Simulation summary

r2SCAN, against HSE06's band edges gives gallium-site hafnium in Al2GaZnSiN5 (No. 4) a depth of the donor charge transition level from the CBM of 0.53 eV and a distance of the deepest charge transition level from the closer band edge of 0.53 eV.

r²SCAN predicts that Al2Cr5C3(01-12) surface (No. 166) (Al termination above Cr, Cr, C and CrC) has a surface energy γ of 1.80 J m⁻².